Within HSE12, TlTaSe₃(010) [Pnma] (d_slab = 5.4 Å) is found to have a calculated band gap of 2.00 eV.